Simulation summary

We ran r²SCAN on Zr$_3$PdPt$_2$Zn$_3$ [P-62m] and found that its d$_{NN}$(Pd–Zn) is 2.58 angstrom, its d$_{NN}$(Pt–Zn) is 2.68 angstrom and its d$_{NN}$(Zr–Pt) is 2.80 angstrom.
We ran r²SCAN on CoCu$_5$ [C2/m] and found that its Co–Co nearest-neighbor distance is 2.51 angstrom and its Cu–Cu nearest-neighbor distance is 2.51 angstrom.
When AuIn$_3$Sn$_2$S$_8$ [R3m] is calculated with r²SCAN, the d$_{NN}$(Au–S) is 2.48 angstrom, the d$_{NN}$(Sn–S) is 2.55 angstrom and the d$_{NN}$(In–S) is 2.64 angstrom.
When RbKV$_2$Cl$_8$ [R-3] is calculated with r2SCAN+U+rVV10, the d$_{NN}$(V–Cl) is 2.23 angstrom, the d$_{NN}$(K–Cl) is 3.14 angstrom and the d$_{NN}$(Rb–Cl) is 3.46 angstrom.